Simulation summary

Compound	Space group	Theory	Remark	Result
monoclinic Al4(P2S6)3	No. 5	r²SCAN and r²SCAN+rVV10	signs depend on the cell's orientation	electrons' part of the Pockels coefficient (r61) 0.48 pm/V; electrons' part of the Pockels coefficient (r12) 0.48 pm/V; electrons' part of the Pockels coefficient (r22) -0.46 pm/V; electrons' part of the Pockels coefficient (r32) 0.15 pm/V; electrons' part of the Pockels coefficient (r43) 0.09 pm/V; electrons' part of the Pockels coefficient (r41) 0.03 pm/V
AgAlGeTe4	I-4	r²SCAN and r²SCAN+rVV10	signs depend on the cell's orientation	electrons' part of the Pockels coefficient (r41) -6.94 pm/V; electrons' part of the Pockels coefficient (r63) -7.13 pm/V; electrons' part of the Pockels coefficient (r51) 2.75 pm/V; electrons' part of the Pockels coefficient (r13) 2.82 pm/V